## largely disordered TlV on amorphous Al2O3 with 2 O/nm² between them
r2SCAN with HSE06 band edges results
remark: a learned potential made the glass; doubtful
p-type Schottky barrier height: 4.489 eV

## Zr2Se(010)/MgI2(0001) Schottky contact
r2SCAN+rVV10 with HSE06 band edges results
remark: this method failed a lab check: a barrier's change between two metals on one substrate
p-type Schottky barrier height: 3.84 eV

## film of a-Ti0.7Al0.3O1.85 on GaN
r2SCAN with hybrid band edges results
remark: a learned potential made the glass
valence band offset (VBO, barrier for holes from GaN into Ti0.7Al0.3O1.85): 1.143 eV

## film of a-Zr0.8Ta0.2O2.1 on GaN
r2SCAN with hybrid band edges results
remark: a learned potential made the glass
valence band offset (VBO, barrier for holes from GaN into Zr0.8Ta0.2O2.1): 1.047 eV

## a-ZrO2/NbW interface
r2SCAN with HSE06 band edges results
remark: a learned potential made the glass; doubtful
p-type Schottky barrier height: 3.88 eV

## amorphous Lu0.6Si0.4O1.7 on GaN
r2SCAN with hybrid band edges results
remark: a learned potential made the glass
valence band offset (VBO, barrier for holes from GaN into Lu0.6Si0.4O1.7): 1.288 eV

## crystalline WAlC2 on amorphous ZrO2 with 2 O/nm² between them
r2SCAN with HSE06 band edges results
remark: a learned potential made the glass; doubtful
p-type Schottky barrier height: 4.142 eV

## a-ZrO2/largely disordered La interface, with 4.5 interfacial O atoms per nm²
r2SCAN with HSE06 band edges results
remark: a learned potential made the glass; doubtful
p-type Schottky barrier height: 4.391 eV

## a-ZrO2/NbRu interface
r2SCAN with HSE06 band edges results
remark: a learned potential made the glass; doubtful
p-type Schottky barrier height: 3.881 eV

## a-HfSiO4/crystalline VN interface
r2SCAN with HSE06 band edges results
remark: a learned potential made the glass; doubtful
p-type Schottky barrier height: 4.524 eV

## film of a-Ta0.8Zr0.2O2.4 on GaN
r2SCAN with hybrid band edges results
remark: a learned potential made the glass
valence band offset (VBO, barrier for holes from GaN into Ta0.8Zr0.2O2.4): 1.094 eV

## a-HfO2/crystalline AlTa interface, with 2 interfacial O atoms per nm²
r2SCAN with HSE06 band edges results
remark: a learned potential made the glass; doubtful
p-type Schottky barrier height: 4.161 eV

## amorphous Hf0.7Ca0.3O1.7 on GaN
r2SCAN with hybrid band edges results
remark: a learned potential made the glass
valence band offset (VBO, barrier for holes from GaN into Hf0.7Ca0.3O1.7): 1.09 eV

## a-ZrO2/crystalline Mo3AlN4 interface, with 2 interfacial O atoms per nm²
r2SCAN with HSE06 band edges results
remark: a learned potential made the glass; doubtful
p-type Schottky barrier height: 3.78 eV

## Ti3Ru on amorphous Al2O3
r2SCAN with HSE06 band edges results
remark: a learned potential made the glass; doubtful
p-type Schottky barrier height: 4.697 eV

## film of a-Ho0.6Hf0.4O1.7 on GaN
r2SCAN with hybrid band edges results
remark: a learned potential made the glass; 4f levels left out
valence band offset (VBO, barrier for holes from GaN into Ho0.6Hf0.4O1.7): 1.169 eV

## a-SiO2/Ir3Ti interface
r2SCAN with HSE06 band edges results
remark: a learned potential made the glass; doubtful
p-type Schottky barrier height: 4.79 eV

## crystalline OsPd on amorphous HfO2
r2SCAN with HSE06 band edges results
remark: a learned potential made the glass; doubtful
p-type Schottky barrier height: 3.178 eV

## crystalline W3Ni on amorphous HfO2 with 7 O/nm² between them
r2SCAN with HSE06 band edges results
remark: a learned potential made the glass; doubtful
p-type Schottky barrier height: 3.489 eV

## a-HfO2/BaHf interface
r2SCAN with HSE06 band edges results
remark: a learned potential made the glass; doubtful
p-type Schottky barrier height: 4.495 eV

## a-HfO2/crystalline Ti3W interface, with 4.5 interfacial O atoms per nm²
r2SCAN with HSE06 band edges results
remark: a learned potential made the glass; doubtful
p-type Schottky barrier height: 4.136 eV

## film of a-Y0.8Ga0.2O1.5 on 4H-SiC
r2SCAN with hybrid band edges results
remark: a learned potential made the glass
valence band offset (VBO, barrier for holes from 4H-SiC into Y0.8Ga0.2O1.5): 2.361 eV

## crystalline MoTaN2 on amorphous HfO2 with 2 O/nm² between them
r2SCAN with HSE06 band edges results
remark: a learned potential made the glass; doubtful
p-type Schottky barrier height: 4.116 eV

## a-HfO2/CuSi interface
r2SCAN with HSE06 band edges results
remark: a learned potential made the glass; doubtful
p-type Schottky barrier height: 3.952 eV

## CuTi on amorphous SiO2
r2SCAN with HSE06 band edges results
remark: a learned potential made the glass; doubtful
p-type Schottky barrier height: 5.368 eV

## a-ZrO2/Zr3Pt interface
r2SCAN with HSE06 band edges results
remark: a learned potential made the glass; doubtful
p-type Schottky barrier height: 4.25 eV

## film of a-Al0.7Ga0.3O1.5 on 1L WSe2
r2SCAN with hybrid band edges results
remark: a learned potential made the glass; this method failed its lab check
valence band offset (VBO, barrier for holes from WSe2 into Al0.7Ga0.3O1.5): 4.136 eV

## film of a-Pr0.8Al0.2O1.5 on GaN
r2SCAN with hybrid band edges results
remark: a learned potential made the glass; 4f levels left out
valence band offset (VBO, barrier for holes from GaN into Pr0.8Al0.2O1.5): 0.683 eV

## a-ZrO2/CrIr interface
r2SCAN with HSE06 band edges results
remark: a learned potential made the glass; doubtful
p-type Schottky barrier height: 3.46 eV

## a-ZrO2/largely disordered Ru3Lu interface, with 4.5 interfacial O atoms per nm²
r2SCAN with HSE06 band edges results
remark: a learned potential made the glass; doubtful
p-type Schottky barrier height: 3.729 eV

## film of a-Ba0.8Ta0.2O1.3 on GaN
r2SCAN with hybrid band edges results
remark: a learned potential made the glass
valence band offset (VBO, barrier for holes from GaN into Ba0.8Ta0.2O1.3): 0.188 eV

## a-HfO2/Co3Zr interface
r2SCAN with HSE06 band edges results
remark: a learned potential made the glass; doubtful
p-type Schottky barrier height: 4.036 eV